First-principles data

r2SCAN+rVV10 predicts that triclinic C12H26N8O10Pt [No. 2] has a C44 of 5.3 GPa, a C55 of 9.9 GPa, a C66 of 14.8 GPa, a C14 of 0.2 GPa, a C15 of 2.5 GPa and a C16 of -10.3 GPa.
r2SCAN+rVV10 gives orthorhombic Ba5P4 (barium phosphide) [No. 62] a C44 of 22.7 GPa, a C55 of 15.2 GPa and a C66 of 11.8 GPa.
DFT (r2SCAN) predicts that monoclinic SrZrSiO5 [No. 15] has a C44 of 35.0 GPa, a C55 of 84.8 GPa, a C66 of 53.5 GPa, a C15 of 47.8 GPa, a C25 of 6.1 GPa and a C35 of -17.6 GPa.
DFT (r2SCAN) predicts that CaCu6Al6 [Immm] has a C44 of 62.5 GPa, a C55 of 75.9 GPa and a C66 of 70.7 GPa.
r2SCAN+U+rVV10 predicts that tetragonal Rb2WBr2Cl4 [No. 139] has a C11 of 35.1 GPa, a C12 of 6.4 GPa, a C13 of 12.0 GPa, a C33 of 27.7 GPa, a C44 of 10.9 GPa and a C66 of 6.0 GPa.
DFT (r2SCAN) gives monoclinic Sr2Ir2GaSn3 intermetallic [No. 8] a C46 of -1.4 GPa.
r2SCAN+rVV10 gives orthorhombic SrCaZnSbAs [No. 36] a C11 of 112 GPa, a C12 of 37.6 GPa, a C13 of 19.7 GPa, a C22 of 87.7 GPa, a C23 of 20.0 GPa and a C33 of 84.9 GPa.
DFT (r2SCAN) gives tetragonal CaY2Ni intermetallic [No. 123] a C11 of 92.2 GPa, a C12 of 20.4 GPa, a C13 of 22.8 GPa, a C33 of 71.5 GPa, a C44 of 17.2 GPa and a C66 of 11.2 GPa.
r2SCAN+rVV10 gives AgNb2F12 [P-1] a C24 of 3.9 GPa, a C25 of -1.3 GPa, a C26 of 4.0 GPa, a C34 of 0.8 GPa, a C35 of -0.5 GPa and a C36 of -3.2 GPa.
r2SCAN+rVV10 gives monoclinic Bi(NO3)(SeO3) [No. 15] a C46 of -3.0 GPa.
r2SCAN+rVV10 gives triclinic C17H14CoN2O4 [No. 2] a C44 of 9.3 GPa, a C55 of 2.4 GPa, a C66 of 3.3 GPa, a C14 of -0.5 GPa, a C15 of 1.9 GPa and a C16 of 1.7 GPa.
DFT (r2SCAN) gives double perovskite Ba2MgMoO6 a C11 of 218 GPa, a C12 of 92.7 GPa and a C44 of 98.0 GPa.
DFT (r2SCAN) gives rhombohedral Fe3CoSi4 (iron cobalt silicide) [No. 146] a C15 of 1.0 GPa.
r2SCAN+rVV10 gives monoclinic RbC6HO4Cl2·2H2O [No. 14] a C11 of 56.1 GPa, a C12 of 11.7 GPa, a C13 of 25.7 GPa, a C22 of 24.9 GPa, a C23 of 8.5 GPa and a C33 of 55.0 GPa.
DFT (r2SCAN) gives orthorhombic Ca2ZnZrS5 (calcium zinc zirconium sulfide) [No. 36] a C44 of 23.2 GPa, a C55 of 31.7 GPa and a C66 of 32.3 GPa.
DFT (r2SCAN) predicts that monoclinic Hf2CoGe2 (hafnium cobalt germanide) [No. 12] has a C11 of 298 GPa, a C12 of 120 GPa, a C22 of 243 GPa and a C23 of 137 GPa.